| Crystal | Space group | Case | Method | Remark | Result |
|---|---|---|---|---|---|
| CdAlAsSe | R3m | As-on-Se antisite, at the allowed chemical potentials that minimize its formation energy | r2SCAN+rVV10 with HSE06 band edges | further charges may be stable | defect formation energy ΔH_D,q (q = +1, E_F = E_V) 1.12 eV; defect formation energy ΔH_D,q (q = 0, E_F = E_V) 0.81 eV; defect formation energy ΔH_D,q (q = -1, E_F = E_V) 1.52 eV |
| Ba4NbAs4 | P42/nmc | - | r2SCAN+rVV10 | - | product of resistivity and electron mean free path along the least favourable axis 109 ×10⁻¹⁶ Ω m²; current spin polarization 85 % |
| Ti₄MoIn₃ | P4/mmm | - | r²SCAN | - | average volume of titanium atoms by Bader partitioning 12.8 Å3; average volume of molybdenum atoms by Bader partitioning 21.2 Å3; average volume of indium atoms by Bader partitioning 24.8 Å3 |
| Sn₃As₄ | P4̄3m | - | HSE06 | - | calculated smallest direct gap 1.20 eV; calculated E_g^SOC 1.07 eV; calculated spin-orbit-corrected direct band-gap energy 1.11 eV |
| Ir₂CuZn₃ | Cmmm | 193Ir Mössbauer spectrum | r²SCAN | - | isomer shift (IS) at the Ir site relative to Ir metal -1.21 mm/s |
| CePdIn₅ | P4/mmm | - | r²SCAN | - | cell volume per atom 24.1 Å³ per atom |
| AuInSe₄ | C2/m | - | PBEsol | - | lowest q = 0 optical phonon frequency ν_opt (minus sign if imaginary) -118.4 cm-1 |
| K₂GeTe₅ | I4/mcm | - | r2SCAN+rVV10 | - | cell volume per atom 33.4 Å³ per atom |